Compound, Space group, Theory, Result
Ir4MnY2Si3, No. 115, DFT (r2SCAN), E_above_hull 0.0 meV/atom; crystal binding energy relative to isolated atoms 6.46 eV per atom; electronic density of states at the Fermi level N(EF) 0.45 per eV per atom; bare Sommerfeld coefficient 10.5 mJ/(mol K²); theoretical density 10.75 g/cm^3; ΔHf (incl. SOC) -1.050 eV per atom
Sr3RhGe3, Cmcm, DFT (r2SCAN), E_above_hull 120 meV/atom; crystal binding energy relative to isolated atoms 3.84 eV per atom; electronic density of states at the Fermi level N(EF) 0.54 per eV per atom; bare Sommerfeld coefficient 8.89 mJ/(mol K²); theoretical density 5.51 g/cm^3
Ni16Co13, No. 217, DFT (r2SCAN), E_above_hull 83 meV/atom; crystal binding energy relative to isolated atoms 4.63 eV per atom; electronic density of states at the Fermi level N(EF) 0.83 per eV per atom; bare Sommerfeld coefficient 56.5 mJ/(mol K²); theoretical density 9.04 g/cm^3
Zn8Hf3Sc, No. 156, DFT (r2SCAN), E_above_hull 26 meV/atom; crystal binding energy relative to isolated atoms 3.20 eV per atom; electronic density of states at the Fermi level N(EF) 0.62 per eV per atom; bare Sommerfeld coefficient 17.4 mJ/(mol K²); theoretical density 9.41 g/cm^3; ΔHf (incl. SOC) -0.291 eV per atom